According to r2SCAN, monoclinic YCuSnS₃ (P2₁/m) has an electron-phonon contribution to the band gap temperature coefficient at 300 K (fixed lattice) of -0.44 meV/K, a band gap ZPR at fixed lattice parameters of -108 meV and a fixed-lattice el-ph ΔEg(300 K) including ZPR of -198 meV.
At the r2SCAN level, trigonal SrZnAsO (P3̄m1) shows a slope of Eg(T) at T = 300 K of -0.18 meV/K, a zero-point motion correction to the bandgap of -93 meV, a band gap renormalization at 300 K of -120 meV, an Eg(300 K) − Eg(0 K) of -27 meV and a mean optical dielectric constant of 7.00.
At the r2SCAN level, wurtzite CdSe shows a thermal-expansion term (dE_g/dT)_TE at 300 K of -0.04 meV/K, a band gap shift due to zero-point lattice expansion of -8 meV and a ΔEg(300 K) from thermal expansion (incl. zero-point) of -14 meV.
According to r2SCAN, MgHfO3 (R3c) has a thermal-expansion term (dE_g/dT)_TE at 300 K of -0.09 meV/K, a band gap shift due to zero-point lattice expansion of -34 meV and a ΔEg(300 K) from thermal expansion (incl. zero-point) of -47 meV.
According to r2SCAN, monoclinic Mg(BF₄)₂ (C2/m) has an electron-phonon contribution to the band gap temperature coefficient at 300 K (fixed lattice) of -1.34 meV/K, a band gap ZPR at fixed lattice parameters of -1172 meV and a fixed-lattice el-ph ΔEg(300 K) including ZPR of -1427 meV.